Simulation summary

[DFT-r2SCAN] CaGa₂O₇B₂ in R32, no. 155: largest electronic linear electro-optic coefficient r^el = 1.07 pm/V